Calculated properties

pilsenite (Bi4Te3), Ti-on-Bi substitution (Ti_{Bi}) (3-fold site), 1/16 substitution
functional: r2SCAN meta-GGA
remark: doubtful
substitution energy: 1.32 eV

Cr23C6 (Fm-3m), B-on-C substitution (B_{C}), 1/6 substitution
functional: GGA-PBEsol
substitution energy: -0.13 eV

Zn2SiO4-V (Imma), Cd substituting for Zn (site 2 of 3), 1 in 8
functional: r2SCAN meta-GGA
substitution energy: 1.01 eV

La2PdCu3Sn4 (C222), Bi-on-Sn substitution (Bi_{Sn}) (site 2 of 3), 1/12 substitution
functional: r²SCAN+SOC
remark: doubtful: it includes the strain energy of another functional's geometry
substitution energy: 0.47 eV

Ni3N (P6322), Pt-on-Ni substitution (Pt_{Ni}), 1/18 substitution
functional: r²SCAN-L
remark: doubtful: it includes the strain energy of another functional's geometry
substitution energy: 0.93 eV

wurtzite-stannite MgCu2SiSe4, Pt-on-Si substitution (Pt_{Si}), 1/4 substitution
functional: GGA-PBEsol
substitution energy: 2.07 eV

Ti3Nb2C2N3 (I4/mmm), P-on-N substitution (P_{N}) (next to 2 Nb and 4 Ti), 1/15 substitution
functional: GGA-PBEsol
substitution energy: 3.04 eV

Cu2CdSiS2Te2 (Fmm2), Bi substituting for Te, 1 in 8
functional: r2SCAN meta-GGA
substitution energy: 1.52 eV